r2SCAN run on triclinic As2 Hg1 O7 Sr1 (P-1) finished: stiffness matrix element C24 = 3.3 GPa, stiffness matrix element C25 = -5.0 GPa, stiffness matrix element C26 = -7.3 GPa, stiffness matrix element C34 = 7.3 GPa, stiffness matrix element C35 = -3.0 GPa, stiffness matrix element C36 = -0.5 GPa
r2SCAN run on monoclinic Cd1 Mg2 O3 (Cc) finished: stiffness matrix element C46 = -21.2 GPa
r2SCAN+rVV10 run on AgHg2AlSe4 (I-42m) finished: stiffness matrix element C11 = 69.6 GPa, stiffness matrix element C12 = 51.0 GPa, stiffness matrix element C13 = 51.0 GPa, stiffness matrix element C33 = 63.9 GPa, stiffness matrix element C44 = 19.6 GPa, stiffness matrix element C66 = 21.6 GPa
r2SCAN run on hexagonal Mn1 Ni3 (P63/mmc) finished: stiffness matrix element C11 = 297 GPa, stiffness matrix element C12 = 147 GPa, stiffness matrix element C13 = 100 GPa, stiffness matrix element C33 = 366 GPa, stiffness matrix element C44 = 69.5 GPa
r2SCAN run on rhombohedral O8 Se2 Sr1 Tl2 (R-3m) finished: stiffness matrix element C11 = 50.9 GPa, stiffness matrix element C12 = 41.9 GPa, stiffness matrix element C13 = 24.0 GPa, stiffness matrix element C33 = 53.0 GPa, stiffness matrix element C44 = 13.3 GPa, stiffness matrix element C14 = 1.8 GPa
r2SCAN run on monoclinic Gd1 H1 O5 S1 (P21/c) finished: stiffness matrix element C46 = 17.1 GPa
r2SCAN run on orthorhombic As2 Ge1 Sn1 (Ima2) finished: stiffness matrix element C44 = 15.7 GPa, stiffness matrix element C55 = 11.7 GPa, stiffness matrix element C66 = 58.2 GPa
r2SCAN+rVV10 run on C16H16N2O10Zn (P1) finished: stiffness matrix element C45 = 0.8 GPa, stiffness matrix element C46 = 3.1 GPa, stiffness matrix element C56 = -1.0 GPa
r2SCAN run on monoclinic Nb3 O5 (Cc) finished: stiffness matrix element C11 = 215 GPa, stiffness matrix element C12 = 120 GPa, stiffness matrix element C13 = 130 GPa, stiffness matrix element C22 = 267 GPa, stiffness matrix element C23 = 115 GPa, stiffness matrix element C33 = 301 GPa
r2SCAN+U and HSE06 run on orthorhombic Li1 Mn1 O9 P3 (P212121) finished: stiffness matrix element C44 = 23.6 GPa, stiffness matrix element C55 = 39.8 GPa, stiffness matrix element C66 = 49.9 GPa
r2SCAN+rVV10 run on Ba4Fe3Se10 (P21/c) finished: stiffness matrix element C11 = 58.4 GPa, stiffness matrix element C12 = 36.0 GPa, stiffness matrix element C13 = 25.7 GPa, stiffness matrix element C22 = 58.8 GPa, stiffness matrix element C23 = 25.3 GPa, stiffness matrix element C33 = 76.8 GPa
r2SCAN+rVV10 run on SrCuSbTe3 (P21/m) finished: stiffness matrix element C46 = 1.4 GPa
r2SCAN run on tetragonal Mg1 Pt9 Zn2 (P4/mmm) finished: stiffness matrix element C11 = 291 GPa, stiffness matrix element C12 = 190 GPa, stiffness matrix element C13 = 191 GPa, stiffness matrix element C33 = 294 GPa, stiffness matrix element C44 = 106 GPa, stiffness matrix element C66 = 105 GPa
r2SCAN run on monoclinic Au3 Ga2 Y2 (C2/m) finished: stiffness matrix element C46 = 4.1 GPa
r2SCAN+rVV10 run on orthorhombic P (phosphorus) (Pmna) (remark: elastically unstable) finished: stiffness matrix element C44 = -8.2 GPa, stiffness matrix element C55 = 53.7 GPa, stiffness matrix element C66 = -7.2 GPa
r2SCAN+U run on monoclinic Mn1 O6 Pd1 Ru1 (C2/c) finished: stiffness matrix element C46 = -16.4 GPa